Simulation summary

* orthorhombic ScZnLa2S5 [Cmc2_1, no. 36]: r2SCAN meta-GGA shear modulus 39.1 GPa, Young modulus 100 GPa, lateral contraction ratio ν 0.28, mass per unit volume 4.68 g cm⁻³, B 76.7 GPa, universal elastic anisotropy (AU) 0.46
* hexagonal SnCuSm3S7 [P6_3, no. 173]: r2SCAN meta-GGA shear modulus 28.3 GPa, Young modulus 73.5 GPa, lateral contraction ratio ν 0.30, mass per unit volume 5.34 g cm⁻³, B 58.8 GPa, universal elastic anisotropy (AU) 1.1; vs lab value: density 5.49 g/cm³ (hexagonal, calculated from X-ray cell)
* rhombohedral In4Rh3 [R-3m, no. 166]: r2SCAN meta-GGA shear modulus 54.7 GPa, Young modulus 145 GPa, lateral contraction ratio ν 0.33, mass per unit volume 9.95 g cm⁻³, B 138 GPa, universal elastic anisotropy (AU) 0.11
* rhombohedral ZrY3O6 [R-3, no. 148]: r2SCAN meta-GGA shear modulus 61.8 GPa, Young modulus 163 GPa, lateral contraction ratio ν 0.32, mass per unit volume 5.21 g cm⁻³, B 152 GPa, universal elastic anisotropy (AU) 0.31
* tetragonal Al6AgCa [P4/mmm, no. 123]: r2SCAN meta-GGA shear modulus 39.8 GPa, Young modulus 101 GPa, lateral contraction ratio ν 0.27, mass per unit volume 3.24 g cm⁻³, B 71.6 GPa, universal elastic anisotropy (AU) 0.57
* tetragonal Bi2RhY [I4/mmm, no. 139]: r²SCAN+rVV10 shear modulus 26.0 GPa, Young modulus 69.9 GPa, lateral contraction ratio ν 0.35, mass per unit volume 10.3 g cm⁻³, B 75.0 GPa, universal elastic anisotropy (AU) 0.67
* orthorhombic Sc2Te [Pnma, no. 62]: r2SCAN meta-GGA shear modulus 42 GPa, Young modulus 106 GPa
* Fe2Mo Laves phase: r2SCAN meta-GGA shear modulus 107 GPa, Young modulus 273 GPa